Computed values

| Compound | Space group | Case | Functional | Result | observed |
|---|---|---|---|---|---|
| anatase TiO2 | - | Ce-on-Ti substitution (Ce_Ti), in the growth that favours it most | r2SCAN with HSE06 band edges | formation energy with Fermi level at valence band top (charge 0) 1.95 eV | - |
| CsCl-type RbCl | - | - | r2SCAN+rVV10 | shear modulus 14.3 GPa; Young's modulus 35.6 GPa; Poisson ratio 0.25; density 3.42 g/cm³; hydrostatic bulk modulus 23.4 GPa; universal anisotropy index 0.26 | bulk modulus 17.9 GPa (8-coordinate, high-pressure phase); RbCl (NaCl structure, Fm-3m): Young's modulus 19.73 GPa (polycrystal, 298 K, Voigt-Reuss-Hill average of single-crystal constants, from single-crystal elastic constants); RbCl (cubic, Fm-3m): Poisson's ratio 0.29 (polycrystal, 293 K); RbCl (halite type, Fm-3m): density 2.8 g/cm³; RbCl (rock salt, Fm-3m): shear modulus 7.64 GPa (300 K, Hill average of single-crystal elastic constants, ultrasonic pulse) |
| α-LaSc3(BO3)4 | - | at 300 K | r²SCAN | frequency below which heat is carried in 100 nm grains (50%) 103 cm-1; frequency below which heat is carried in 100 nm grains (90%) 291 cm-1 | - |
| Ti3Tl | I4/mmm | - | G0W0 from r2SCAN | lifetime of electrons at 2 eV by G0W0 3.8 fs; inelastic mean free path of electrons at 2 eV by G0W0 0.6 nm; inelastic mean free path of electrons at 5 eV by G0W0 0.4 nm; lifetime of holes at 2 eV by G0W0 3.0 fs; inelastic mean free path of holes at 2 eV by G0W0 1.0 nm | - |